Crystal	Symmetry	System	Functional	Remark	Result
thallium titanium fluoride (Tl3TiF6)	Immm	-	r2SCAN+U	has imaginary modes	most imaginary phonon frequency -133 cm-1; highest phonon frequency 552 cm-1; highest longitudinal phonon frequency at gamma 551 cm-1
barium indium aluminum oxide (Ba2InAlO5)	Imma	-	r2SCAN	-	hole mass (along a) 0.40 m_e; hole mass (along c) 0.62 m_e
glassy (HfO2)0.614(Al2O3)0.205(SiO2)0.181	-	-	r2SCAN+rVV10	a learned potential made the glass; this method failed its lab check; its conductivities tend to be low	Allen-Feldman thermal conductivity (100 K) 0.360 W/(m K); Allen-Feldman thermal conductivity (150 K) 0.521 W/(m K); Allen-Feldman thermal conductivity (200 K) 0.647 W/(m K); Allen-Feldman thermal conductivity (250 K) 0.741 W/(m K); Allen-Feldman thermal conductivity (400 K) 0.902 W/(m K); Allen-Feldman thermal conductivity (500 K) 0.954 W/(m K)
RbZn2(BO3)Cl2	R32	missing zinc atom	r2SCAN with HSE06 band edges	-	zero phonon line (electron capture at charge -1) 2.85 eV; relaxation energy (electron capture at charge -1) 1.81 eV; mean phonon energy (electron capture at charge -1) 51 meV; classical barrier to nonradiative capture (electron capture at charge -1) 0.15 eV; emission peak if radiative (electron capture at charge -1) 1.04 eV; emission width at 300 K (electron capture at charge -1) 0.82 eV
Tb-Zn-Sn compound TbZnSn	P6_3/mmc	-	r2SCAN	-	resistivity rise at 300 K 0.35 % per K; resistivity at 77 K 5.6 μΩ cm; resistivity of 8nm wire along best of three axes at 300 K 63 μΩ cm; current weighted mean free path at 300 K 18 nm; Drude lifetime at 300 K 30 fs; electronic thermal conductivity by Wiedemann Franz at 300 K 24 W/(m K)
Tm-Ag-Sn compound TmAgSn	P6_3mc	-	r2SCAN	-	mean interband ε2 from 800 to 2500 nm 11
MgPb4SSe4	R3m	-	PET-OMAD-S (machine-learned potential)	-	volume 34 Å³ per atom
titanium zinc nitride (Ti2ZnN)	P6_3/mmc	hafnium dopant on a titanium site, 1/16 substitution	PBEsol	-	substitution energy 0.3 eV
iron platinum silicide (FePtSi2)	Pmc2_1	-	r2SCAN	-	largest atomic moment 1.29 μB; magnetisation 0.00 T; size of the spin polarisation at Fermi level 0.00 %; lead of parallel spins over the best other order -19.6 meV per magnetic atom
Ca5Ge3O11	P-1	germanium-on-calcium antisite, Wyck. 2i, x/a = 0.29, y/b = 0.7, z/c = 0.0	r2SCAN with HSE06 band edges	further charges may be stable	zero phonon line (electron capture at charge +1) 2.61 eV; relaxation energy (electron capture at charge +1) 1.55 eV; mean phonon energy (electron capture at charge +1) 47 meV; lower bound on the Huang Rhys factor (electron capture at charge +1) 33.3; classical barrier to nonradiative capture (electron capture at charge +1) 0.18 eV; emission peak if radiative (electron capture at charge +1) 1.07 eV
nickel chromium telluride (NiCr2Te6)	P-31m	-	r2SCAN+rVV10	-	volume 25 Å³ per atom
CuSc0.9Ga0.1O2	R-3m	substitutionally disordered alloy	HSE06	-	gaps to the conduction edge at other points (Γ) 3.76 eV
ZnWO3F2	Cmcm	chlorine dopant on an oxygen site, 8f site at (0, 0.16, 0.11)	r2SCAN with HSE06 band edges	-	unpaired electrons (charge +1) 0.00; unpaired electrons (charge 0) 1
Ta-W compound Ta3W	P2/m	-	r2SCAN	-	phonon-limited resistivity at 300 K 13 μΩ cm
Y2ScAlO6	P21/c	holes	HSE06 + spin-orbit coupling	-	highest power factor over relaxation time (with a coefficient of at least 100 microvolt per K, 300 K) 9.3 ×10¹⁰ W/(m K² s)
indium gallium sulfide (InGaS3)	Cmc2_1	sulfur-on-indium antisite, optimal growth conditions for forming the defect	r2SCAN+rVV10 with HSE06 band edges	-	formation energy with Fermi level in mid gap 1.62 eV